First-principles data

* Sr5Au6 (Cmmm): r2SCAN small-sphere absorption in water over the 400–700 nm range 30 μm²/μm³, small-sphere absorption in water over the 700–1350 nm range 10 μm²/μm³
* CrFe8 (I4/mmm): r2SCAN small-sphere absorption in water over the 400–700 nm range 13 μm²/μm³, small-sphere absorption in water over the 700–1350 nm range 4.4 μm²/μm³